Computed values

| crystal | space group | system | functional | remark | result | lab value |
|---|---|---|---|---|---|---|
| Cu3P11 | Cm | - | DFT (r2SCAN) | - | energy above the convex hull 22 meV per atom; cohesive energy 3.62 eV atom⁻¹; mass per unit volume 3.50 g/cm^3 | - |
| GeMgO6Te | P312 | - | AK13 | - | relative permittivity ε_r (electronic contribution, averaged over directions) 3.224; polarization-averaged long-wavelength refractive index 1.796; birefringence n_∥ − n_⊥ relative to the optic axis -0.205 | - |
| Ba4LaSe5 | I4/mmm | - | r2SCAN+rVV10 | - | Im ε_inter at ħω = 0.5 eV 8.4; Im ε_inter at ħω = 0.75 eV 1.3; Im ε_inter at ħω = 1 eV 1.2; Im ε_inter at ħω = 1.25 eV 2.1; Im ε_inter at ħω = 1.5 eV 0.83; Im ε_inter at ħω = 2 eV 0.37 | - |
| B3KO6Zn | P-1 | - | DFT (r2SCAN) | - | unsigned quadrupole coupling constant (QCC) of Zn 20.5 MHz; position of the highest-frequency peak in the zinc NQR spectrum 5.97 MHz | - |
| InS8Zr4 | F-43m | - | DFT (r2SCAN) | - | V_zz at the In nucleus -0.04 ×10²¹ V/m²; asymmetry parameter of the electric field gradient at In 0.00; unsigned quadrupole coupling constant (QCC) of In 0.766 MHz; position of the highest-frequency peak in the indium NQR spectrum 0.128 MHz; V_zz at the Zr nucleus 1.14 ×10²¹ V/m²; asymmetry parameter of the electric field gradient at Zr 0.00 | - |
| HfMoRhZr | P4mm | - | optB88-vdW | - | lowest zone-centre optic mode frequency (negative when imaginary) 90.69 cm^-1 | - |
| GeO5SnSr | C2/c | - | DFT (r2SCAN) | without LO-TO splitting | highest optical phonon frequency at Γ 835 cm^-1 | - |
| C2S2Ti3Zr | P3m1 | - | DFT (r2SCAN) | - | single-crystal elastic constant C11 339 GPa; single-crystal elastic constant C12 90.2 GPa; single-crystal elastic constant C13 105 GPa; single-crystal elastic constant C33 364 GPa; single-crystal elastic constant C44 155 GPa; single-crystal elastic constant C14 -6.3 GPa | - |
| SrCa5O6 | C2/m | at 300 K | DFT (r2SCAN) | - | κ_L 8.9 W/mK; k_L (no isotope scattering) 9.0 W/mK; lattice contribution to the thermal conductivity with 100 nm grains 5.5 W/mK; lattice contribution to the thermal diffusivity 3.6 mm²/s; constant-volume heat capacity 2.46 MJ/(m³ K); anharmonic phonon linewidth as a percentage of phonon frequency (weighted by heat capacity) 1.9 | - |
| Ni2Ru3 | R-3m | - | DFT-PBEsol | - | formation energy from the elements 0.1 eV atom⁻¹ | - |
| Te2W | P-6m2 | - | r2SCAN+rVV10 and r2SCAN | - | Raman shift Δν̃ of the most intense peak 183 cm^-1; percent area of the most intense Raman band 89; scattering efficiency of the strongest Raman-active phonon 3700 ×10⁻⁹ per cm per sr; Raman efficiency (total) 4200 ×10⁻⁹ per cm per sr; orientationally averaged clamped-ion permittivity 13.54 | - |
| Hf3PdPtZr3 | R3 | 1:1 superlattice | HSE12s | - | volume per atom 20 Å3/atom | - |
| LiO5TeV | P212121 | nitrogen dopant on an oxygen site, 4a site (0.18, 0.68, 0.08), most favorable growth conditions for the defect | r2SCAN with HSE06 band edges | - | E_f(q = -1, E_F = E_VBM) 5.25 eV | - |
| Ge2O6Sn | C2/c | - | DFT (r2SCAN) | - | volume per atom 13 Å3/atom | - |
| CuSe4Ti2 | Fd-3m | - | DFT (r2SCAN) | - | copper 3d occupation number per atom 9.7; mean energy of the filled copper 3d states measured from the Fermi level -2.56 eV; titanium 3d occupation number per atom 2.7; mean energy of the filled titanium 3d states measured from the Fermi level -2.84 eV; selenium 4p occupation number per atom 4.7; mean energy of the filled selenium 4p states measured from the Fermi level -3.70 eV | - |
| AsGaO4 | P21/c | - | r2SCAN+rVV10 | - | mass per unit volume 6.13 g/cm^3; ΔE vs. competing phases -64 meV per atom; cohesive energy 4.62 eV atom⁻¹ | AsGaO4 (hexagonal, P3121): density = 4.2 g/cm³ |